First-principles data

tetragonal Au3Cu in No. 123 was studied in PET-OMAD-S (machine-learned potential), where its unit-cell volume (4 atoms) equals 62.28 Å³ and its volume per atom equals 15.57 Å³.
Within r2SCAN, BaNiC2 in P4/mmm is found to have a cell volume V (4 atoms) of 84.84 Å³.
orthorhombic CuCOBr in No. 31 was studied in LDA, where its unit cell volume (Z = 2) equals 143.8 Å³.
Within r²SCAN+SOC, tetragonal Ag2ZnBr4 in No. 82 is found to have a unit cell volume (14 atoms) of 411.9 Å³.
trigonal In2NSb in No. 156 was studied in LDA, where its unit cell volume equals 92.35 Å³ and its number of atoms in the cell equals 4.
Within r²SCAN+U, pyrochlore Lu2V2O7 in Fd-3m is found to have a unit cell volume of 971.5 Å³, a number of formula units Z of 8 and a volume per atom of 11.04 Å³.
Within PBE, trigonal Te in P3121 is found to have a unit cell volume (3 atoms) of 105.0 Å³.
trigonal RbSrNpBr6 in No. 163 was studied in r²SCAN+U, where its unit-cell volume (18 atoms) equals 759.2 Å³.
orthorhombic Ta3Cu in No. 65 was studied in PET-OMAD-S (machine-learned potential), where its unit-cell volume equals 129.6 Å³ and its number of formula units Z equals 2.
Within PET-OMat-S (machine-learned potential), rhombohedral Zr2Co2BiSb in No. 160 is found to have a unit cell volume (hexagonal axes, 18 atoms) of 351.2 Å³ and a volume per atom of 19.51 Å³.
rhombohedral Pb2TeBr2 in No. 166 was studied in optB88-vdW, where its cell volume (hexagonal axes, 15 atoms) equals 547.5 Å³ and its volume per atom equals 36.50 Å³.
orthorhombic CaMg2Pt in No. 63 was studied in r²SCAN+rVV10, where its volume of the conventional unit cell (Z = 4) equals 358.6 Å³.